Formula	Space group	System	Method	Total moment difference (final − initial) [μ_B]
ilmenite NiTiO3	R-3	neutral Ni vacancy, Ni-rich	r2SCAN+U	2